CsMo₂₀Sb₈P₁₆ in P6̄m2 by r2SCAN+rVV10 → cell volume 857.7 Å³, number of atoms in the cell 45
Li3Hf3Ta2Co5Ge5 in R3m by r2SCAN+rVV10 → cell volume (hexagonal axes) 744.7 Å³, number of atoms in the cell 54
TiTaC₂ in R3̄m by GGA-PBEsol → cell volume (hexagonal axes) 125.7 Å³, number of atoms in the cell 12
Ni₂SiP in Pnma by r²SCAN → cell volume 197.3 Å³, number of atoms in the cell 16
MnS in Fm3̄m by SevenNet-0 (machine-learned potential) → cell volume (Z = 4) 134.7 Å³, volume per atom 16.84 Å³
Rb₂PdF₆ in Fm3̄m by DFT-LDA → cell volume (Z = 4) 545.0 Å³
C2H2O4 in P21/c by r2SCAN+rVV10 → cell volume (16 atoms) 143.0 Å³
CaZrSb in P4/nmm by r2SCAN+rVV10 → cell volume (6 atoms) 158.8 Å³
Y₄AsSb₃ in Cmmm by r²SCAN → cell volume 457.7 Å³, number of formula units Z 2
WO₃ in P4̄2₁m by PET-OMAD-S (machine-learned potential) → cell volume (Z = 4) 222.9 Å³
BeZn₄SSe₄ in R3m by GGA-PBEsol → cell volume (hexagonal axes, 30 atoms) 618.6 Å³
AlIn3P3Sb in Pm by GGA-PBEsol → cell volume 208.2 Å³, number of formula units Z 1
C₁₄H₁₀Al₂Cl₄O₄ in P1̄ by HSE06+D3(BJ) → cell volume 446.9 Å³, number of atoms in the cell 34, volume per atom 13.14 Å³
YTi₂Ir₂ in Fmmm by optB88-vdW → cell volume 386.0 Å³, number of formula units Z 4
Cd2MgZn3O6 in P1 by MACE-MPA-0 (machine-learned potential) → cell volume 164.7 Å³, number of formula units Z 1
TiAgAl₂ in Fm3̄m by RPBE → cell volume (Z = 4) 270.5 Å³
ScNbO4 in P21/c by AM05 → cell volume 144.2 Å³, number of atoms in the cell 12
HgMg2S2Se in Imm2 by GGA-PBEsol → cell volume 294.5 Å³, number of formula units Z 2
Ir(HF2)F4 in C2/m by r2SCAN+rVV10 → cell volume (16 atoms) 194.4 Å³, volume per atom 12.15 Å³
Ca8Mn15SnSb16 in Cm by r2SCAN+rVV10 → cell volume (Z = 2) 2102 Å³
TiCd₃ in Pmmn by GGA-PBEsol → cell volume 154.8 Å³, number of formula units Z 2
MgTi₃O₄ in Pm3̄m by r2SCAN+U → cell volume 82.80 Å³, number of formula units Z 1
Ba₂SrTl₃S₃Cl₃ in Cm by r2SCAN+rVV10 → cell volume (Z = 2) 773.3 Å³
RaBe₂P₂ in I4/mmm by HSE → cell volume 186.4 Å³, number of atoms in the cell 10
Mn₃Se₂Br₂ in Imma by r2SCAN+rVV10 → cell volume 675.9 Å³, number of atoms in the cell 28, volume per atom 24.14 Å³
Rh3Ir in I4/mmm by r²SCAN → cell volume (8 atoms) 110.6 Å³
L12 Ni₃Pt by DFT-LDA → cell volume 45.15 Å³, number of formula units Z 1
Y4Sb3Bi in Pm-3m by r²SCAN → cell volume (8 atoms) 242.8 Å³
ScZrGe₂ in P2/c by r2SCAN+rVV10 → cell volume 300.3 Å³, number of atoms in the cell 16
ordered Zr₀.₇₅Ti₀.₂₅N in P4/mmm by r²SCAN → cell volume 92.29 Å³, number of atoms in the cell 8
BaRh₂GaGe in I4mm by r²SCAN → cell volume (Z = 2) 211.3 Å³
MgAg₂SnSe₄ in P4̄2m by PET-MAD-S 1.6 (machine-learned potential) → cell volume 218.7 Å³, number of atoms in the cell 8